First-principles data

When orthorhombic YScPdAu (No. 38) is calculated with DFT (r2SCAN), the unscreened Drude ħω_p is 3.93 eV, the lowest unscreened intraband plasma energy over electric-field directions is 3.19 eV, the ħω of the lowest plasmon is 11.71 eV, the localised surface plasmon Q factor (−ε_1/ε_2) for 633 nm light is 0.30, the fraction of incident sunlight absorbed by an opaque specimen is 41 % and the fraction of daylight transmitted by a 10-nm-thick film is 36 %.

We ran hybrid DFT (HSE06) on the (100) surface of MgYAl4 (Immm) (8.9 Å film) and found that its work function Φ is 4.11 eV.

We ran DFT (r2SCAN) on monoclinic GeMoO4 (No. 13) and found that its volume is 10.9 Å³/atom.

When Rb2ZnCl4(001)/cubic PbTiO3(110) is calculated with r²SCAN+rVV10, the work of separation (WoS) is 0.368 J/m2, the minimum interfacial distance is 2.71 Å and the interfacial dipole energy is -0.387 eV.

When monoclinic Zr2HfNbSe8 (No. 12) (+1% biaxial strain in the (100) plane) is calculated with optB86b-vdW, the computed VBM–CBM gap is 0.00 eV.

When hexagonal TaNbGaC (No. 187) is calculated with DFT (r2SCAN), the ε_2^inter(3 eV) is 18 and the ε_2^inter(5 eV) is 10.

When a ZnSnP2(110)/InP(110) heterostructure is calculated with r²SCAN+rVV10 with HSE06 band edges (remark: not checked against measurements), the valence band offset E_v(ZnSnP2) − E_v(InP) is 0.05 eV and the conduction band offset E_c(ZnSnP2) − E_c(InP) is 0.38 eV.

When CaCoP4O12 (C2/c) is calculated with r²SCAN+U, the C11 is 86.4 GPa, the C12 is 31.7 GPa, the C13 is 28.8 GPa, the C22 is 123 GPa, the C23 is 52.3 GPa and the C33 is 66.9 GPa.

When orthorhombic K2LiInAs2 (No. 64) is calculated with hybrid DFT (HSE06), the computed VBM–CBM gap is 1.42 eV.

When orthorhombic Sr2CuZn5 (No. 63) is calculated with DFT (r2SCAN), the spectral extent of optical hyperbolicity is 0.00 eV and the ⟨ε_2^inter⟩ (800–2500 nm) is 55.

We ran DFT (r2SCAN) on orthorhombic BaPb (No. 63) and found that its principal component of the electric field gradient at the barium site is 3.17 ×10²¹ V/m², its asymmetry parameter of the electric field gradient at Ba is 0.85, its Ba quadrupolar coupling magnitude is 18.1 MHz, its max. NQR freq. (Ba) is 10.1 MHz, its principal component of the electric field gradient at the lead site is -49.3 ×10²¹ V/m² and its asymmetry parameter of the electric field gradient at Pb is 0.53.

We ran HSE06 with spin–orbit coupling on trigonal W2MoS6 (No. 156) and found that its conductivity-to-relaxation-time ratio (undoped, a direction, 900 K) is 0.0019 ×10¹⁸ per Ω m s.

When monoclinic Y2Rh2Ge (No. 15) is calculated with DFT (r2SCAN), the Re(ε) at 633 nm is 0.62 and the imaginary permittivity ε″ at 633 nm is 16.

We ran DFT (r2SCAN) on orthorhombic TaVNiPt (No. 47) and found that its ε_2^inter(3 eV) is 17 and its ε_2^inter(5 eV) is 11.

When monoclinic Gd3ONS2 (No. 12) is calculated with DFT (r2SCAN), the average volume of gadolinium atoms by Bader partitioning is 16.4 Å³, the average volume of oxygen atoms by Bader partitioning is 13.9 Å³, the average volume of nitrogen atoms by Bader partitioning is 17.8 Å³ and the average volume of sulfur atoms by Bader partitioning is 29.8 Å³.

When CaPtInSn (Cmc21) is calculated with DFT (r2SCAN), the ε_2^inter(3 eV) is 13 and the ε_2^inter(5 eV) is 6.3.

When rhombohedral MgSi(BO3)2 (No. 148) is calculated with DFT (r2SCAN), the average phonon frequency of the Mg atoms is 299 cm⁻¹, the average phonon frequency of the Si atoms is 501 cm⁻¹, the average phonon frequency of the B atoms is 921 cm⁻¹ and the average phonon frequency of the O atoms is 586 cm⁻¹.

We ran r²SCAN+rVV10 on tetragonal RbNa2CuS2 (No. 139) and found that its principal component of the electric field gradient at the rubidium site is 2.82 ×10²¹ V/m², its asymmetry parameter of the electric field gradient at Rb is 0.00, its Rb quadrupolar coupling magnitude is 9.12 MHz, its max. NQR freq. (Rb) is 4.56 MHz, its principal component of the electric field gradient at the sodium site is 0.38 ×10²¹ V/m² and its asymmetry parameter of the electric field gradient at Na is 0.01.

We ran DFT (r2SCAN) on orthorhombic K3AmSi2O7 (No. 63) and found that its average Bader charge of K is 0.85 e, its average Bader charge of Am is 2.16 e, its average Bader charge of Si is 3.31 e and its average Bader charge of O is -1.62 e.

When orthorhombic Cs2LiVSe4 (No. 70) is calculated with r²SCAN+rVV10 shifted to the HSE06 gap, the computed blueshift of the absorption onset from the bandgap is 0.09 eV, the optical absorption edge at 10 μm⁻¹ (direct transitions only) is 2.39 eV, the α_dir(589 nm) is 0.64 per μm and the maximum theoretical PV efficiency for a 0.5-micrometer-thick absorber (direct absorption only) is 19.2 %.

When tetragonal HfNbRh6 (No. 123) is calculated with hybrid DFT (HSE06), the computed VBM–CBM gap is 0.00 eV.

We ran DFT (r2SCAN) on orthorhombic TlNbB2O6 (No. 33) and found that its C44 is 53.9 GPa, its C55 is 16.8 GPa and its C66 is 12.5 GPa.

When CaAu2Si (R-3m) (on the lattice of CaCu2Si) is calculated with DFT-PBEsol, the DOS within ~0.2 eV of E_F is 0.402 states/eV per atom, the mean Fermi speed is 8.069 10⁵ m/s, the intraband plasma frequency ω_p (isotropic average) is 7.011 eV, the intraband plasma energy for polarisation parallel to the basal plane is 8.196 eV, the unscreened plasma frequency along c is 3.623 eV and the orientationally averaged ρλ figure of merit is 9.631 10⁻¹⁶ Ω m².

We ran r²SCAN with HSE06 band edges on interstitial Ca in K2NiF4-type Ca2GeO4 (No. 139) (in the growth that favours it most) (remark: further charges may be stable) and found that its E_f(q = 0, E_F = E_VBM) is 8.87 eV.